At the r2SCAN+rVV10 level, BaLaCuTe2S [Cmcm] shows an energy above hull of 43 meV/atom, a cohesive energy of 4.78 eV/atom, a density of 5.89 g/cm³ and a formation energy with spin-orbit coupling of -1.668 eV/atom.

At the r2SCAN+rVV10 level, orthorhombic K$_4$OBrCl [Cmcm] shows an energy above hull of 20 meV/atom, a cohesive energy of 3.06 eV/atom and a density of 2.32 g/cm³.

According to r2SCAN+rVV10, trigonal Zr$_3$Br$_2$Cl$_4$ [P3m1] has an energy above hull of 16 meV/atom, a cohesive energy of 4.76 eV/atom and a density of 4.59 g/cm³.

At the r2SCAN+rVV10 level, monoclinic Y$_4$CAs [C2/c] shows an energy above hull of 94 meV/atom, a cohesive energy of 5.42 eV/atom and a density of 4.78 g/cm³.